Calculated properties

At the r2SCAN level, W-doped Pd at 600 K shows a free energy of solute segregation to grain boundaries of -0.253 eV, a segregation energy at the most favorable site of -0.555 eV and a misfit volume ΔV of -0.560 Å^3.

According to r2SCAN, Pt in Al at 600 K has a free energy of solute segregation to grain boundaries of -0.589 eV, a segregation energy at the most favorable site of -0.788 eV and a misfit volume ΔV of -4.76 Å^3.

According to r2SCAN, Ti in Ir at 450 K has a free energy of solute segregation to grain boundaries of -0.215 eV, a segregation energy at the most favorable site of -0.313 eV and a misfit volume ΔV of 0.410 Å^3.

According to r2SCAN, S-doped Rh at 850 K has a free energy of solute segregation to grain boundaries of -1.658 eV, a segregation energy at the most favorable site of -1.963 eV and a misfit volume ΔV of 2.115 Å^3.

At the r2SCAN level, Mg in an hcp Co matrix (T = 800 K) shows a free energy of solute segregation to grain boundaries of -0.422 eV, a segregation energy at the most favorable site of -0.525 eV and a misfit volume ΔV of 5.274 Å^3.